crystal; symmetry; method; result
O7 Pt2 Rh3; P3, No. 143; r2SCAN; "unit-cell volume (36 atoms) 403.9 Å³; volume per atom 11.22 Å³"
Hg3AsCl3; Pm; PBEsol; "conventional cell volume 204.1 Å³; number of atoms in the cell 7"
Ge2 Ni2 Pd1 V1; P4mm, No. 99; r2SCAN+SOC; "unit cell volume 79.78 Å³; number of formula units Z 1"
Mg5 S1 Se1 Te3; R3m, No. 160; PET-MAD-S 1.6+D3(BJ) (machine-learned potential); volume of the conventional unit cell (hexagonal axes, 30 atoms) 876.4 Å³